{"compound": "ZnAl₂Te₄", "space_group": "I4̄, tetragonal", "method": "DFT-PBEsol", "coefficient of linear expansion at 300 K averaged over the three principal axes [ppm/°C]": 8.155, "Grüneisen constant γ at 300 K": 0.647, "molar heat capacity at constant pressure and 300 K [J/(mol K)]": 164.71, "absolute entropy at 298.15 K [J/(mol K)]": 272.37}
{"compound": "KPdNO₅", "space_group": "P3, trigonal", "method": "a learned potential, harmonic, at constant volume, on a structure that the potential relaxed and DFT didn't", "MLIP harmonic CV(298 K) [J/(mol K)]": 135.2}
{"compound": "Ni₃FeO₄", "space_group": "C2/m, monoclinic", "method": "a learned potential, quasi-harmonic to first order, at constant pressure, on a structure that the potential relaxed and DFT didn't", "heat capacity at constant pressure at 300 K by a learned potential [J/(mol K)]": 165.6}
{"compound": "Sc2S3-type Lu₂Se₃", "method": "PBEsol, quasi-harmonic to first order, at constant pressure, with the electrons' part, if any", "Cp at 300 K (PBEsol) [J/(mol K)]": 121.5}
{"compound": "LiPd", "space_group": "P-6m2", "method": "PET-OMAD-S (machine-learned potential)", "absolute entropy at 298.15 K [J/(mol K)]": 54.78}
{"compound": "NaLaO2", "space_group": "Fd-3m", "method": "PBEsol, quasi-harmonic to first order, at constant pressure, with the electrons' part, if any", "Cp at 300 K (PBEsol) [J/(mol K)]": 92.8}
{"compound": "AgCuAl", "space_group": "F-43m", "method": "PET-OMAD-S (machine-learned potential)", "min. optical phonon freq. at Γ (imag. as negative) [cm-1]": 175.0, "coefficient of linear expansion at 300 K averaged over the three principal axes [ppm/°C]": 15.22, "Grüneisen constant γ at 300 K": 1.821, "molar heat capacity at constant pressure and 300 K [J/(mol K)]": 72.33, "absolute entropy at 298.15 K [J/(mol K)]": 108.99}
{"compound": "ThOF₂", "space_group": "P2₁/m, monoclinic", "system": "element: Th", "method": "PBEsol, harmonic", "edge ratio ν_high/ν_low of the lowest-frequency vibrational band gap calculated with PBEsol (1 if no gap opens)": 1, "phonon zero-point energy (ZPE) with the PBEsol functional [meV per atom]": 50.2, "PBEsol vibrational entropy S_vib at 298 K [J/(mol K)]": 97.6, "PBEsol harmonic phonon heat capacity CV at 298 K [J/(mol K)]": 84.8, "average Th vibrational frequency (PBEsol) [cm-1]": 131, "single-axis r.m.s. vibration amplitude of thorium at 298 K calculated with the PBEsol functional [angstrom]": 0.076}